BiSc4IrSb4I30 (space group P1); r2SCAN+D3; volume of the conventional unit cell: 1603 Å³; number of formula units Z: 1